Simulation summary

| crystal | symmetry | system | functional | surface energy [J/m2] |
|---|---|---|---|---|
| KCa2LaF8 | I4/mmm | (112) surface | DFT (r2SCAN) | 0.4 |